Calculations on BiHF6 (P-1) with r2SCAN+rVV10 yield a volume of the conventional unit cell (Z = 2) of 202.6 Å³.
With HSE06, we obtain for cubic double perovskite MoCaBa<sub>2</sub>O<sub>6</sub> a volume of the conventional unit cell of 586.8 Å³, a number of atoms in the cell of 40 and a volume per atom of 14.67 Å³.
With r2SCAN, we obtain for Zn2CdHgS3Se (Amm2) a volume of the conventional unit cell of 371.9 Å³, a number of formula units Z of 2 and a volume per atom of 23.24 Å³.
Calculations on alpha-Al with EAM (force field) yield a volume of the conventional unit cell of 65.55 Å³, a number of atoms in the cell of 4 and a volume per atom of 16.39 Å³.
With PBEsol, we obtain for RuTiAs (P-62m, no. 189) a volume of the conventional unit cell (9 atoms) of 132.1 Å³.
Calculations on orthorhombic BiB<sub>3</sub>O<sub>6</sub> with r2SCAN yield a volume of the conventional unit cell of 353.2 Å³, a number of atoms in the cell of 40 and a volume per atom of 8.830 Å³.
With rev-vdW-DF2, we obtain for Sn2TiS4Se2 (P3m1) a volume of the conventional unit cell of 205.2 Å³ and a number of atoms in the cell of 9.
With MACE-MPA-0 (machine-learned potential), we obtain for Mo<sub>2</sub>WN<sub>3</sub> (C2/m, no. 12) a volume of the conventional unit cell of 238.4 Å³ and a number of formula units Z of 4.
With SCAN, we obtain for TiWCAs (P-6m2) a volume of the conventional unit cell of 103.9 Å³ and a number of atoms in the cell of 8.
With r2SCAN+rVV10, we obtain for Hf12PdZn4Bi2 (Cmmm) a volume of the conventional unit cell (Z = 2) of 800.3 Å³ and a volume per atom of 21.06 Å³.
With optB88-vdW, we obtain for CrVMoTaC<sub>2</sub> (P4mm, no. 99) a volume of the conventional unit cell of 69.48 Å³ and a number of formula units Z of 1.
Calculations on PbGa2S4 (Fddd) with r2SCAN+rVV10 yield a volume of the conventional unit cell of 5145 Å³ and a number of formula units Z of 32.
Calculations on Si<sub>2</sub>O<sub>3</sub>Cl<sub>2</sub> (R-3, no. 148) with r2SCAN+rVV10 yield a volume of the conventional unit cell (hexagonal axes) of 1617 Å³, a number of atoms in the cell of 84 and a volume per atom of 19.25 Å³.
With SevenNet-0 (machine-learned potential), we obtain for Hf6C5N (P-3m1) a volume of the conventional unit cell (Z = 1) of 149.0 Å³.
Calculations on Fe<sub>2</sub>OF<sub>4</sub>·4H<sub>2</sub>O (C2/m, no. 12) with r2SCAN+U+rVV10 yield a volume of the conventional unit cell (38 atoms) of 323.4 Å³.
Calculations on V<sub>2</sub>S<sub>3</sub> (R-3c, no. 167) with r2SCAN yield a volume of the conventional unit cell (hexagonal axes) of 466.9 Å³, a number of formula units Z of 6 and a volume per atom of 15.56 Å³.
Calculations on La2AuIn8 (P4/mmm) with r2SCAN yield a volume of the conventional unit cell (Z = 1) of 287.9 Å³.
With SevenNet-l3i5 (machine-learned potential), we obtain for GaCoRhHf (F-43m, no. 216) a volume of the conventional unit cell of 238.7 Å³ and a number of atoms in the cell of 16.
Calculations on NiCo<sub>2</sub>Fe<sub>3</sub>Mn<sub>6</sub> (Cm, no. 8) with PBEsol yield a volume of the conventional unit cell (48 atoms) of 483.5 Å³.
Calculations on GaBP2 (P3m1) with PET-OMAD-S (machine-learned potential) yield a volume of the conventional unit cell (Z = 1) of 62.05 Å³.
With PET-OMat-S+D3(BJ) (machine-learned potential), we obtain for HfO<sub>2</sub> (Pca2<sub>1</sub>, no. 29) a volume of the conventional unit cell (12 atoms) of 132.8 Å³ and a volume per atom of 11.06 Å³.
With PBEsol, we obtain for Ba<sub>4</sub>N<sub>2</sub>HI (R-3m, no. 166) a volume of the conventional unit cell (hexagonal axes) of 640.2 Å³ and a number of atoms in the cell of 24.
With rev-vdW-DF2, we obtain for Pt<sub>3</sub>Se<sub>4</sub>Te<sub>2</sub> (P3m1, no. 156) a volume of the conventional unit cell of 197.3 Å³ and a number of atoms in the cell of 9.
With HSE06, we obtain for alpha-Ti (P63/mmc) a volume of the conventional unit cell (2 atoms) of 34.05 Å³ and a volume per atom of 17.03 Å³.